Computed values

GaNi3Sc3 (Cmcm); r2SCAN meta-GGA; energy above the hull (EAH): 34 meV per atom; cohesion energy: 4.66 eV per atom; N(E_F): 0.64 per eV per atom; unenhanced Sommerfeld coefficient γ: 10.50 mJ/(mol K²); density: 5.64 g/cm3
Zn5PdLa2 (Cmcm); r2SCAN meta-GGA; energy above the hull (EAH): 29 meV per atom; cohesion energy: 2.89 eV per atom; N(E_F): 0.58 per eV per atom; unenhanced Sommerfeld coefficient γ: 10.88 mJ/(mol K²); density: 7.25 g/cm3
Ca5In2As (I4/mcm); r2SCAN meta-GGA; energy above the hull (EAH): 127 meV per atom; cohesion energy: 2.90 eV per atom; N(E_F): 0.46 per eV per atom; unenhanced Sommerfeld coefficient γ: 8.56 mJ/(mol K²); density: 3.46 g/cm3
ZnPtIrCa2 (Imm2); r2SCAN meta-GGA; energy above the hull (EAH): 17 meV per atom; cohesion energy: 4.41 eV per atom; N(E_F): 0.29 per eV per atom; unenhanced Sommerfeld coefficient γ: 3.45 mJ/(mol K²); density: 8.64 g/cm3; ΔH_f (incl. SOC): -0.698 eV per atom
AcCoSn2 (Cmcm); r2SCAN meta-GGA; energy above the hull (EAH): 8 meV per atom; cohesion energy: 4.18 eV per atom; N(E_F): 0.31 per eV per atom; unenhanced Sommerfeld coefficient γ: 2.88 mJ/(mol K²); density: 8.55 g/cm3; ΔH_f (incl. SOC): -0.490 eV per atom
Ga2Ag4Mg (I4/mmm); r2SCAN meta-GGA; energy above the hull (EAH): 94 meV per atom; cohesion energy: 2.68 eV per atom; N(E_F): 0.24 per eV per atom; unenhanced Sommerfeld coefficient γ: 3.99 mJ/(mol K²); density: 7.93 g/cm3
Ti4MnRh (P4/mmm); r2SCAN meta-GGA; energy above the hull (EAH): 59 meV per atom; cohesion energy: 4.90 eV per atom; N(E_F): 0.96 per eV per atom; unenhanced Sommerfeld coefficient γ: 13.62 mJ/(mol K²); density: 6.44 g/cm3
Ag2RhF6 (P42/mnm); r2SCAN meta-GGA; energy above the hull (EAH): 0.0 meV per atom; cohesion energy: 3.37 eV per atom; N(E_F): 0.66 per eV per atom; unenhanced Sommerfeld coefficient γ: 14.04 mJ/(mol K²); density: 5.38 g/cm3
IrBaNa (R-3m); r2SCAN meta-GGA; energy above the hull (EAH): 24 meV per atom; cohesion energy: 3.60 eV per atom; N(E_F): 0.65 per eV per atom; unenhanced Sommerfeld coefficient γ: 4.56 mJ/(mol K²); density: 4.90 g/cm3; ΔH_f (incl. SOC): -0.189 eV per atom
Ga3Cr2V4C3 (C2/c); r2SCAN meta-GGA; energy above the hull (EAH): 25 meV per atom; cohesion energy: 5.17 eV per atom; N(E_F): 0.43 per eV per atom; unenhanced Sommerfeld coefficient γ: 12.1 mJ/(mol K²); density: 6.53 g/cm3
Ga3Ir2Ru (Cmmm); r2SCAN meta-GGA; energy above the hull (EAH): 4 meV per atom; cohesion energy: 5.31 eV per atom; N(E_F): 0.19 per eV per atom; unenhanced Sommerfeld coefficient γ: 2.64 mJ/(mol K²); density: 14.08 g/cm3; ΔH_f (incl. SOC): -0.443 eV per atom
Al2Ir3Y (P6/mmm); r2SCAN meta-GGA; energy above the hull (EAH): 100 meV per atom; cohesion energy: 6.36 eV per atom; N(E_F): 0.51 per eV per atom; unenhanced Sommerfeld coefficient γ: 7.14 mJ/(mol K²); density: 11.82 g/cm3; ΔH_f (incl. SOC): -0.901 eV per atom